First-principles data

- HfZr2Cu4Si4 (Immm): r2SCAN meta-GGA Cu–Si nearest-neighbor distance 2.33 Å, Hf–Si nearest-neighbor distance 2.77 Å, Zr–Si nearest-neighbor distance 2.83 Å
- Sr-Mg-Rh-Bi compound Sr2MgRh4Bi3 (P-4m2): r2SCAN meta-GGA Rh–Bi nearest-neighbor distance 2.68 Å, Mg–Rh nearest-neighbor distance 2.70 Å, Sr–Rh nearest-neighbor distance 3.44 Å
- Sc-Mg-Au compound ScMgAu2 (Fm-3m): r2SCAN meta-GGA Mg–Au nearest-neighbor distance 2.88 Å, Sc–Au nearest-neighbor distance 2.88 Å
- Al2CS (P-4m2): r2SCAN meta-GGA Al–C nearest-neighbor distance 1.97 Å, Al–S nearest-neighbor distance 2.35 Å
- Zr-Cr-Al compound ZrCr2Al5 (I4/mmm): r2SCAN meta-GGA Cr–Al nearest-neighbor distance 2.62 Å, Zr–Al nearest-neighbor distance 2.87 Å
- SrCaSi (P4/nmm): r2SCAN meta-GGA Ca–Si nearest-neighbor distance 3.14 Å, Sr–Si nearest-neighbor distance 3.26 Å
- strontium lead sulfide (Sr2PbS3) (Immm): r2SCAN+rVV10 Pb–S nearest-neighbor distance 2.99 Å, Sr–S nearest-neighbor distance 2.99 Å
- Hf-Ti-Rh compound HfTiRh2 (Fm-3m): r2SCAN meta-GGA Hf–Rh nearest-neighbor distance 2.75 Å, Ti–Rh nearest-neighbor distance 2.75 Å
- magnesium aluminum iodide (MgAl2I8) (C2/m): r2SCAN+rVV10 Al–I nearest-neighbor distance 2.50 Å, Mg–I nearest-neighbor distance 2.90 Å
- Nb-Pt-In compound Nb12PtIn3 (Pmmm): r2SCAN meta-GGA shortest Nb–Nb bond length 2.47 Å, Nb–Pt nearest-neighbor distance 2.89 Å, Nb–In nearest-neighbor distance 2.92 Å
- lanthanum actinium bismuth nitride (LaAcBiN) (P4/nmm): r2SCAN+rVV10 Ac–N nearest-neighbor distance 2.40 Å, La–N nearest-neighbor distance 2.56 Å, Ac–Bi nearest-neighbor distance 3.46 Å
- strontium ruthenium germanide (SrRu2Ge2) (I4/mmm): r2SCAN meta-GGA Ru–Ge nearest-neighbor distance 2.43 Å, Sr–Ru nearest-neighbor distance 3.37 Å